When La<sub>2</sub>MgZnSe<sub>5</sub> (Cmc2<sub>1</sub>, #36) is calculated with HSE, the calculated E<sub>gap</sub> is 1.72 eV.
When C<sub>14</sub>H<sub>26</sub>N<sub>2</sub>O<sub>12</sub>Zn (P-1, #2) is calculated with r²SCAN+rVV10, the calculated E<sub>gap</sub> is 2.87 eV.